DFT results

crystal  symmetry  theory  result
LaScTe2  R-3m  r²SCAN+rVV10  cell volume (hexagonal axes, 12 atoms) 350.2 Å³
PI3  P213  HSE06+D3  unit cell volume (Z = 4) 624.6 Å³
TaZnAl2  I-4m2  mBEEF  unit cell volume (Z = 2) 121.7 Å³
Tl3MnIn3Cl8  R-3m  r²SCAN+U+rVV10  cell volume V (hexagonal axes, Z = 3) 1471 Å³
MgBr2  P-3m1  rev-vdW-DF2  unit cell volume (3 atoms) 80.22 Å³; volume per atom 26.74 Å³
KCuO2  Cmcm  DFT-r2SCAN  volume of the unit cell 276.3 Å³; number of formula units Z 4
AuGaO2  P63/mmc  DFT-PBEsol  unit cell volume (Z = 2) 95.82 Å³; volume per atom 11.98 Å³
Nb2MoAl2  P-1  PET-OMAD-S (machine-learned potential)  unit-cell volume 80.69 Å³; number of atoms in the cell 5; volume per atom 16.14 Å³
Mo2S3  P2_1/m  vdW-DF-cx  unit cell volume (10 atoms) 160.8 Å³
InSiS3  P-31m  DFT (LDA)  unit cell volume (10 atoms) 207.2 Å³; volume per atom 20.72 Å³
BaSrMo2O6  P4/mmm  PET-OMat-S (machine-learned potential)  unit cell volume 137.9 Å³; number of atoms in the cell 10
merenskyite (PdTe2)  -  AM05  unit-cell volume 71.70 Å³; number of atoms in the cell 3
FrLuS2  P6_3/mmc  DFT-PBEsol  unit cell volume (Z = 2) 219.2 Å³; volume per atom 27.40 Å³
MgCd3Se4  P-43m  MACE-MPA-0 (machine-learned potential)  unit cell volume (8 atoms) 235.6 Å³
CrVO3(OH)  Pm  r²SCAN+U  volume of the unit cell 62.37 Å³; number of formula units Z 1; volume per atom 8.910 Å³
CoPd  P-6m2  PET-OMat-S (machine-learned potential)  unit cell volume (8 atoms) 106.5 Å³; volume per atom 13.31 Å³